Calculated properties

CFeSr (P4/nmm)
functional: r2SCAN+rVV10
intensity reflection coefficient at 450 nm: 32 %
intensity reflection coefficient at 550 nm: 44 %
intensity reflection coefficient at 633 nm: 50 %
intensity reflection coefficient at 650 nm: 49 %

MgSn$_3$Sr$_2$Zn$_4$ (P-4m2)
functional: r2SCAN
intensity reflection coefficient at 450 nm: 54 %
intensity reflection coefficient at 550 nm: 55 %
intensity reflection coefficient at 633 nm: 55 %
intensity reflection coefficient at 650 nm: 55 %

Ca3Ni4Al7 (C2/m)
functional: r2SCAN
intensity reflection coefficient at 450 nm: 57 %
intensity reflection coefficient at 550 nm: 61 %
intensity reflection coefficient at 633 nm: 62 %
intensity reflection coefficient at 650 nm: 62 %

C14 WBe2 (P63/mmc)
functional: r2SCAN
intensity reflection coefficient at 450 nm: 52 %
intensity reflection coefficient at 550 nm: 56 %
intensity reflection coefficient at 633 nm: 58 %
intensity reflection coefficient at 650 nm: 58 %

CaMg$_3$Rh$_4$ (P4/mmm)
functional: r2SCAN
intensity reflection coefficient at 450 nm: 51 %
intensity reflection coefficient at 550 nm: 54 %
intensity reflection coefficient at 633 nm: 56 %
intensity reflection coefficient at 650 nm: 57 %

C$_8$H$_4$Cl$_2$S$_8$ (C2/m)
functional: r2SCAN+rVV10
intensity reflection coefficient at 450 nm: 15 %
intensity reflection coefficient at 550 nm: 11 %
intensity reflection coefficient at 633 nm: 9 %
intensity reflection coefficient at 650 nm: 9 %

As$_4$Ca$_2$YZr (P2/m)
functional: r2SCAN
intensity reflection coefficient at 450 nm: 27 %
intensity reflection coefficient at 550 nm: 38 %
intensity reflection coefficient at 633 nm: 37 %
intensity reflection coefficient at 650 nm: 37 %

Cu$_4$Si$_6$Ti$_3$ (I4/mmm)
functional: r2SCAN
intensity reflection coefficient at 450 nm: 51 %
intensity reflection coefficient at 550 nm: 54 %
intensity reflection coefficient at 633 nm: 54 %
intensity reflection coefficient at 650 nm: 54 %

Pd$_5$Pt$_5$Sr$_2$ (Pmmm)
functional: r2SCAN
intensity reflection coefficient at 450 nm: 62 %
intensity reflection coefficient at 550 nm: 63 %
intensity reflection coefficient at 633 nm: 64 %
intensity reflection coefficient at 650 nm: 65 %

Mg3PdPt2Ga3 (P-62m)
functional: r2SCAN
intensity reflection coefficient at 450 nm: 67 %
intensity reflection coefficient at 550 nm: 74 %
intensity reflection coefficient at 633 nm: 75 %
intensity reflection coefficient at 650 nm: 75 %

Ag$_3$Au$_2$Zn$_9$ (C2/m)
functional: r2SCAN
intensity reflection coefficient at 450 nm: 70 %
intensity reflection coefficient at 550 nm: 70 %
intensity reflection coefficient at 633 nm: 73 %
intensity reflection coefficient at 650 nm: 74 %

Gd$_2$Pd$_6$Si (R-3m)
functional: r2SCAN
intensity reflection coefficient at 450 nm: 51 %
intensity reflection coefficient at 550 nm: 55 %
intensity reflection coefficient at 633 nm: 53 %
intensity reflection coefficient at 650 nm: 53 %

Sc4C2BiP (P-6m2)
functional: r2SCAN
intensity reflection coefficient at 450 nm: 46 %
intensity reflection coefficient at 550 nm: 46 %
intensity reflection coefficient at 633 nm: 42 %
intensity reflection coefficient at 650 nm: 41 %

CaCu$_2$P$_4$ (Fddd)
functional: r2SCAN
intensity reflection coefficient at 450 nm: 44 %
intensity reflection coefficient at 550 nm: 42 %
intensity reflection coefficient at 633 nm: 38 %
intensity reflection coefficient at 650 nm: 38 %

BaHfSe3 (C2221)
functional: r2SCAN+rVV10
intensity reflection coefficient at 450 nm: 34 %
intensity reflection coefficient at 550 nm: 27 %
intensity reflection coefficient at 633 nm: 24 %
intensity reflection coefficient at 650 nm: 23 %

Gd2Cu2Tl (Cmmm)
functional: r2SCAN
intensity reflection coefficient at 450 nm: 47 %
intensity reflection coefficient at 550 nm: 50 %
intensity reflection coefficient at 633 nm: 51 %
intensity reflection coefficient at 650 nm: 52 %